First-principles data

* Cd2HgS3 (P63mc): r2SCAN lowest zone-centre optic mode frequency (negative when imaginary) 18.99 cm⁻¹, average κ$_{L}$ at 300 K 2.342 W/mK, κ$_{ph}$(300 K) perpendicular to the c axis 2.768 W/mK, c-axis component of the lattice thermal conductivity tensor at 300 K 1.488 W/mK, mean phonon thermal conductivity κ$_{ph}$ at 300 K, excluding phonon-isotope scattering 2.388 W/mK
* orthorhombic KNa$_{2}$PtO$_{2}$ (Pnnm): r2SCAN energy offset ΔE to the next same-spin valence band 0.25 eV
* hexagonal barium aluminate (P6$_{3}$): r2SCAN largest component of the Pockels tensor 0.83 pm/V, largest EO figure of merit n³r 4.03 pm/V, max. EO figure of merit n³r/ε$_{r}$ (ε$_{r}$ parallel to the field) 0.37 pm/V
* rhombohedral LaZrAs$_{2}$ (R$\bar{3}$m): r2SCAN mean imaginary part of the interband dielectric function from 800 to 2500 nm 7.5
* In4Co4BiSb3 (P-43m): r2SCAN density ρ 8.879 g cm⁻³, mean nearest-neighbor separation 2.658 Å, unit cell dimension a 6.192 Å, average nearest-neighbor distance at the 8-coordinate Co site 2.682 Å
* Na6Po2O (P-3m1): HSE06 computed E$_{g}$^dir 1.60 eV, computed electronic band gap E$_{g}$ with SOC included 0.94 eV, computed direct band gap with SOC 0.94 eV
* cubic rubidium hexachloroplatinate (Fm$\bar{3}$m), vacant platinum site ($\mathrm{Va_{Pt}}$), in the growth that favours it most: r²SCAN+rVV10 with HSE06 band edges E$_{form}$ (E$_{F}$ at midgap) 5.22 eV
* rhombohedral AgTaWO$_{6}$ (R3): r²SCAN+U computed band gap 2.19 eV
* tetragonal Rh$_{12}$Ir$_{3}$Pt (P4/mmm): r2SCAN computed band gap 0.00 eV
* monoclinic ordered GeTe$_{0.5}$Se$_{0.5}$ (Pm), fluorine-for-selenium substitution ($\mathrm{F_{Se}}$), in the growth that favours it most: r²SCAN+rVV10 with HSE06 band edges E$_{form}$ (E$_{F}$ at midgap) 1.18 eV
* monoclinic Ca$_{2}$Sc$_{2}$O$_{5}$ (C2/m): PBEsol bulk modulus 143 GPa
* C4H8AgNO2S (P212121): r²SCAN+rVV10 shifted to the HSE06 gap static index of refraction (electronic only) 1.77, electronic part of the relative permittivity (ε$_{el}$) 3.13, refractive index at 589 nm 1.80, Δn (long-wavelength limit) 0.049, birefringence Δn at 589 nm 0.052, reciprocal dispersive power 40
* orthorhombic NiCoF$_{4}$ (Cmmm), at 600 K: r²SCAN+U median mean free path (MFP) of heat-conducting phonons 7.6 nm, v$_{median}$ of heat-carrying phonons 2.9 km/s, median heat-carrier lifetime 2.2 ps
* TbVO3 (Pnma): r2SCAN formation energy -3.33 eV per atom
* PtTe2 (P-3m1): PET-MAD-S 1.6 (machine-learned potential) lowest zone-centre optic mode frequency (negative when imaginary) 104.4 cm⁻¹
* NbS2 (P-6m2): HSE06 computed E$_{g}$^dir 0.74 eV
* monoclinic KAgMgCl$_{4}$ (P2$_{1}$/m): r²SCAN+rVV10 shifted to the HSE06 gap direct optical absorption onset E$_{onset}$ at 1 μm⁻¹ 5.38 eV, computed blueshift of the absorption onset from the bandgap 0.62 eV, direct optical absorption onset E$_{onset}$ at 10 μm⁻¹ 6.55 eV, 589 nm absorption coefficient due to k-conserving transitions 0.00 per μm, ideal solar cell efficiency for a 0.5 μm thick absorber with direct absorption only 0.0 %
* C27H24FeN2 (P1): r²SCAN+rVV10 hole effective mass along b 10 mₑ, m$_{h}$* (3° from a) 40 mₑ
* L12 NbRu$_{3}$ (Pm$\bar{3}$m), Nb 3d XPS peak, reference: niobium, in space group 229: r2SCAN XPS binding energy referenced to E$_{F}$ 203.21 eV, XPS chemical shift 0.91 eV, initial-state term of the binding energy shift ΔE$_{B}$ 0.75 eV, final-state contribution to the core-level shift 0.16 eV
* tetragonal NaGa$_{4}$ (I4/mmm): r2SCAN bulk modulus 52 GPa
* monoclinic Pb$_{2}$Ti$_{4}$O$_{9}$F$_{2}$ (C2/m): r2SCAN bulk modulus 130 GPa
* B2 CoGa (Pm-3m), neutral Ga vacancy, Ga-rich: r2SCAN (remark: ends as Co on Ga's site beside a vacancy of Co) unrelaxed formation energy E$_{f}$ 2.52 eV, variation of the total magnetic moment 2.7 Bohr magnetons
* orthorhombic Pt$_{7}$InB$_{2}$ (C222): r2SCAN modulus of rigidity 63.1 GPa, Young's modulus (Y) 174 GPa, Poisson ratio 0.38, density ρ 17.3 g cm⁻³, modulus of hydrostatic compression 232 GPa
* tetragonal LiTl$_{2}$PSe$_{4}$ (I$\bar{4}$): r²SCAN+rVV10 m$_{e}$* in the ab plane 1.2 mₑ, electron effective mass along c 0.57 mₑ
* tetragonal ScZrNi$_{2}$Sb$_{2}$ (I$\bar{4}$2d): r2SCAN CIELAB lightness L* 73, CIE 1976 a* coordinate -3, CIELAB b* (+ yellow, − blue) -1, CIE 1976 a,b chroma 3
* orthorhombic Ni$_{3}$Pt$_{3}$Al$_{2}$ (Pmmm): r2SCAN bulk modulus 220 GPa
* tetragonal rhenium nitride tetrachloride (I4): r²SCAN+rVV10 zz component of the Re electric-field-gradient tensor in its principal axis system -18.1 ×10²¹ V/m², η of the EFG at Re 0.00, absolute value of eQV_zz/h at the rhenium nucleus 850 MHz, highest pure quadrupole resonance frequency of rhenium 255 MHz, zz component of the N electric-field-gradient tensor in its principal axis system -7.34 ×10²¹ V/m², η of the EFG at N 0.00
* orthorhombic C$_{11}$H$_{10}$Cl$_{2}$N$_{4}$OZn (Fdd2): r2SCAN (remark: signs depend on the cell's orientation) SHG tensor component d$_{31}$ -2.11 pm/V, SHG tensor component d$_{33}$ -1.58 pm/V, SHG tensor component d$_{32}$ -0.79 pm/V
* orthorhombic Ca$_{5}$Sb$_{4}$ (Cmce): r²SCAN+rVV10 modulus of hydrostatic compression 42.1 GPa
* RbVN2 (Fd-3m): SG4 electron effective mass 0.21 mₑ
* rhombohedral ordered CdTe$_{0.25}$Se$_{0.75}$ (R3m), fluorine-for-selenium substitution ($\mathrm{F_{Se}}$), site 3a at 0 0 0.06, in the growth that favours it most: r²SCAN+rVV10 with HSE06 band edges (remark: further charges may be stable) E$_{form}$ (E$_{F}$ at midgap) 1.08 eV
* hexagonal ordered CuSn$_{0.75}$Ge$_{0.25}$ (P$\bar{6}$m2): r2SCAN net magnetization 0.00 μB per atom